Simulation summary

formula  symmetry  system  method  result
KCaRu2O8  P-3m1  -  DFT (r2SCAN)  shortest Ru–O bond length 1.72 Å; shortest Ca–O bond length 2.31 Å; shortest K–O bond length 2.84 Å
barium vanadium oxide (Ba2V3O9)  #4  -  r2SCAN+U  Ba 5p PDOS per atom integrated over occupied states 5.9; centre of gravity of the occupied Ba 5p states with respect to the top of the valence band -10.94 eV; V 3d PDOS per atom integrated over occupied states 2.9; centre of gravity of the occupied V 3d states with respect to the top of the valence band -3.82 eV; O 2p PDOS per atom integrated over occupied states 4.9; centre of gravity of the occupied O 2p states with respect to the top of the valence band -3.01 eV
SbTeSe  #12  holes  HSE06 + SOC  thermopower S with 1e+18 carriers/cm³ at 900 K -42 μV/K; thermopower S with 1e+19 carriers/cm³ at 900 K 23 μV/K; thermopower S with 1e+20 carriers/cm³ at 900 K 259 μV/K; thermopower S with 1e+21 carriers/cm³ at 900 K 140 μV/K
AsNO  #24  same cell size and shape as PNO  r2SCAN-L  calculated smallest direct gap 3.242 eV